First-principles data

- Al4Fe5N3O2 (space group No. 115): r²SCAN unit cell volume 161.1 Å³, number of formula units Z 1
- Ca3MoO6 (calcium molybdenum oxide) (space group No. 148): r²SCAN unit cell volume (hexagonal axes) 827.4 Å³, number of formula units Z 6
- LaCuSnH (lanthanum copper tin hydride) (space group No. 164): r²SCAN unit cell volume (Z = 2) 152.6 Å³, volume per atom 19.08 Å³
- AlGaP2 (aluminum gallium phosphide) (space group No. 115): GGA-PBE unit cell volume 83.46 Å³, number of atoms in the cell 4